DFT results

1. HgCdTe2 (mercury cadmium telluride) (No. 156), at 300 K: r²SCAN+rVV10 median free path (heat carriers) 9.7 nm, median speed (heat carriers) 1.2 km/s, median lifetime (heat carriers) 8.6 ps
2. Ta2Ir2GaSb (I-42d), at 300 K: DFT-r2SCAN median free path (heat carriers) 75 nm, median speed (heat carriers) 2.4 km/s, median lifetime (heat carriers) 27 ps
3. Sr2PN3 (Cmce), at 300 K: DFT-r2SCAN median free path (heat carriers) 65 nm, median speed (heat carriers) 3.3 km/s, median lifetime (heat carriers) 15 ps
4. KNaGeO3 (No. 33), at 300 K: DFT-r2SCAN median free path (heat carriers) 10 nm, median speed (heat carriers) 2.5 km/s, median lifetime (heat carriers) 3.6 ps
5. chalcopyrite-type LiPN2, at 600 K: DFT-r2SCAN median free path (heat carriers) 24 nm, median speed (heat carriers) 5.7 km/s, median lifetime (heat carriers) 3.7 ps
6. CeHf7O16 (P-1), at 600 K: DFT-r2SCAN median free path (heat carriers) 13 nm, median speed (heat carriers) 2.8 km/s, median lifetime (heat carriers) 4.2 ps
7. Ba3FeSbO7 (No. 107), at 300 K: r²SCAN+U median free path (heat carriers) 33 nm, median speed (heat carriers) 2.6 km/s, median lifetime (heat carriers) 13 ps
8. AuRhO2 (gold rhodium oxide) (No. 194), at 300 K: DFT-r2SCAN median free path (heat carriers) 130 nm, median speed (heat carriers) 2.9 km/s, median lifetime (heat carriers) 33 ps
9. NiGa2Te4 (nickel gallium telluride) (No. 1), at 600 K: r²SCAN+rVV10 median free path (heat carriers) 19 nm, median speed (heat carriers) 1.8 km/s, median lifetime (heat carriers) 10 ps
10. Nb3SeI3Br4 (No. 156), at 300 K: r²SCAN+rVV10 median free path (heat carriers) 47 nm, median speed (heat carriers) 1.9 km/s, median lifetime (heat carriers) 22 ps
11. Ba4As2S (No. 122), at 300 K: r²SCAN+rVV10 median free path (heat carriers) 16 nm, median speed (heat carriers) 1.7 km/s, median lifetime (heat carriers) 7.7 ps
12. B2 RuAl, at 600 K: DFT-r2SCAN median free path (heat carriers) 98 nm, median speed (heat carriers) 3.4 km/s, median lifetime (heat carriers) 26 ps
13. SrTi(PO4)2 (No. 15), at 300 K: DFT-r2SCAN median free path (heat carriers) 13 nm, median speed (heat carriers) 2.9 km/s, median lifetime (heat carriers) 4.1 ps
14. MgSi2B12 (No. 62), at 600 K: DFT-r2SCAN median free path (heat carriers) 60 nm, median speed (heat carriers) 7.0 km/s, median lifetime (heat carriers) 7.6 ps
15. hexagonal Mn3Sn, at 300 K: DFT-r2SCAN median free path (heat carriers) 11 nm, median speed (heat carriers) 2.2 km/s, median lifetime (heat carriers) 5.9 ps
16. Gd2SiO5 (No. 15), at 600 K: DFT-r2SCAN median free path (heat carriers) 12 nm, median speed (heat carriers) 2.4 km/s, median lifetime (heat carriers) 3.9 ps
17. Ca6SnO8 (calcium tin oxide) (No. 225), at 300 K: DFT-r2SCAN median free path (heat carriers) 57 nm, median speed (heat carriers) 4.0 km/s, median lifetime (heat carriers) 13 ps
18. Sr2Bi2O7 (Imma), at 300 K: DFT-r2SCAN median free path (heat carriers) 30 nm, median speed (heat carriers) 2.6 km/s, median lifetime (heat carriers) 11 ps
19. tetragonal TlSe, at 300 K: r²SCAN+rVV10 median free path (heat carriers) 3.6 nm, median speed (heat carriers) 1.2 km/s, median lifetime (heat carriers) 3.1 ps
20. Fe3Al2Si4 (Cmcm), at 300 K: DFT-r2SCAN median free path (heat carriers) 24 nm, median speed (heat carriers) 4.3 km/s, median lifetime (heat carriers) 5.2 ps
21. FeTa2S6 (iron tantalum sulfide) (No. 8), at 600 K: r²SCAN+rVV10 median free path (heat carriers) 76 nm, median speed (heat carriers) 2.9 km/s, median lifetime (heat carriers) 21 ps
22. MnSnSe4 (manganese tin selenide) (No. 10), at 300 K: r²SCAN+rVV10 median free path (heat carriers) 63 nm, median speed (heat carriers) 2.3 km/s, median lifetime (heat carriers) 23 ps
23. Co2FeGeO6 (No. 146), at 600 K: r²SCAN+U median free path (heat carriers) 30 nm, median speed (heat carriers) 3.9 km/s, median lifetime (heat carriers) 6.0 ps
24. Ca2Al2Se5 (calcium aluminum selenide) (No. 164), at 600 K: r²SCAN+rVV10 median free path (heat carriers) 17 nm, median speed (heat carriers) 2.1 km/s, median lifetime (heat carriers) 7.7 ps
25. Zn8TeSe7 (No. 216), at 600 K: DFT-r2SCAN median free path (heat carriers) 73 nm, median speed (heat carriers) 2.1 km/s, median lifetime (heat carriers) 27 ps
26. PtCrSbO6 (No. 102), at 300 K: r²SCAN+U median free path (heat carriers) 130 nm, median speed (heat carriers) 3.6 km/s, median lifetime (heat carriers) 29 ps
27. CaPd(CO3)2 (R-3), at 600 K: DFT-r2SCAN median free path (heat carriers) 13 nm, median speed (heat carriers) 3.2 km/s, median lifetime (heat carriers) 3.5 ps
28. Ta2Se (tantalum selenide) (No. 129), at 600 K: r²SCAN+rVV10 median free path (heat carriers) 15 nm, median speed (heat carriers) 1.9 km/s, median lifetime (heat carriers) 6.6 ps
29. Ba2MgSe3 (barium magnesium selenide) (No. 62), at 300 K: r²SCAN+rVV10 median free path (heat carriers) 21 nm, median speed (heat carriers) 1.8 km/s, median lifetime (heat carriers) 11 ps
30. NaNbS2 (P63/mmc), at 600 K: DFT-r2SCAN median free path (heat carriers) 16 nm, median speed (heat carriers) 3.2 km/s, median lifetime (heat carriers) 5.0 ps
31. Mg6SnO8 (magnesium tin oxide) (No. 225), at 300 K: DFT-r2SCAN median free path (heat carriers) 55 nm, median speed (heat carriers) 4.6 km/s, median lifetime (heat carriers) 9.3 ps
32. InCrSe3 (indium chromium selenide) (No. 62), at 600 K: r²SCAN+rVV10 median free path (heat carriers) 29 nm, median speed (heat carriers) 1.6 km/s, median lifetime (heat carriers) 18 ps